## HfCrRuAl (F-43m)
DFT-PBEsol results
remark: doubtful: the k-mesh, or the interpolation on it, may be too coarse
total magnetic moment: 2.99 μB per formula unit